{"compound": "amorphous Mo54B30Ti10W6", "method": "r²SCAN", "remark": "a learned potential made the glass; this method failed its lab check", "total thermal conductivity (100 K) [W/(m K)]": 2.11, "total thermal conductivity (150 K) [W/(m K)]": 3.02, "total thermal conductivity (200 K) [W/(m K)]": 3.86, "total thermal conductivity (250 K) [W/(m K)]": 4.69, "total thermal conductivity (400 K) [W/(m K)]": 7.16, "total thermal conductivity (500 K) [W/(m K)]": 8.84}